DFT results

According to rev-vdW-DF2, (AsF5)15(COF4) (Cm) has an E_f of -2.03 eV/atom.
According to PET-MAD-S 1.6 (machine-learned potential), PbCdSe2 (lead cadmium selenide) (P3m1) has an E_f of -0.58 eV/atom.